Simulation summary

BeF2 (P4_2/mnm) | r²SCAN0 | theoretical least direct gap: 11.72 eV | density: 1.69 g/cm³ | energy above competing phases: 13 meV/atom; vs measured: BeF2 (amorphous, glass): density = 1.982 g/cm³
La2AuScTe5 (Cmc21) | DFT-r2SCAN | r2SCAN gap without the coupling: 0.16 eV
CsRb5BaSi8O20 (Pc) | DFT-HSE06 | theoretical band gap: 5.96 eV
Ba4PtSeBr2 (P2/m) | DFT-HSE06 | sizes of the largest moments within atomic spheres (Ba): 0.11 μB
TlLaGeSe4 (Pbca), La_Ge | r²SCAN+rVV10 with HSE06 band edges | transition level above valence band (0/-1): 0.69 eV | transition level below conduction band (0/-1): 1.30 eV
(1 1 0)-oriented Ca7LaPt2 surface (C2/m) | DFT-r2SCAN | work function: 2.65 eV
TaNb6Bi (Pm-3) | DFT-r2SCAN | electrons per atom (filled shells, Ta 5d): 3.8 | band centre from the Fermi level (filled shells, Ta 5d): -1.99 eV | electrons per atom (filled shells, Nb 4d): 4.3 | band centre from the Fermi level (filled shells, Nb 4d): -1.94 eV | electrons per atom (filled shells, Bi 6s): 1.5 | band centre from the Fermi level (filled shells, Bi 6s): -12.33 eV
CaCu2O2 (I4_1/amd) | SevenNet-l3i5 (machine-learned potential) | volume: 13.5 Å³ per atom
a-Hf–Si–N–O (18.2 at.% Hf, 18.2 at.% Si, 18.2 at.% N and 45.5 at.% O), C_i | DFT-HSE06 (remark: this method missed its lab check in oxides; a learned potential made the glass; only 3 of 6 sites gave a value) | standard deviation over sites of the vertical level above valence band (charge 0 to -1): 0.20 eV | standard deviation over sites of the vertical level above valence band (charge -3 to -2): 0.70 eV
Tm2CrS4 (Pca2_1) | DFT-r2SCAN | hole mass (along b): 1.6 m_e | hole mass (along a): 3.4 m_e | hole mass (along c): 4.1 m_e
KNaPrNbO5 (P4/nmm) | DFT-r2SCAN | elastic constant (C11): 185 GPa | elastic constant (C12): 39.3 GPa | elastic constant (C13): 46.8 GPa | elastic constant (C33): 114 GPa | elastic constant (C44): 31.5 GPa | elastic constant (C66): 29.2 GPa
ZrVO4 (P2/c), Vac_Zr[0], 24-atom cell, from the pure elements | r²SCAN+rVV10 (remark: doubtful: it includes the strain energy of another functional's geometry) | formation energy: 9.19 eV
AuIr2Te4 (Fd-3m) | r²SCAN+rVV10 | states at the Fermi level per eV per atom of its element (Au 5d): 0.20 | states at the Fermi level per eV per atom of its element (Ir 5d): 0.42 | states at the Fermi level per eV per atom of its element (Te 5s): 0.004 | states at the Fermi level per eV per atom of its element (Te 5p): 0.54
Rb3PmTb2Se6 (C2/m) | DFT-HSE06 (remark: 4f levels left out) | theoretical least direct gap: 3.15 eV
Al4C3(0001) (R-3m) with an In(101) (I4/mmm) overlayer | r²SCAN+rVV10 (remark: this method failed a lab check: work of separation) | work of separation: 0.810 J/m²
Ni2MnSi (Fm-3m) | DFT-r2SCAN | interband ε2 (3 eV): 9.2 | interband ε2 (5 eV): 8.8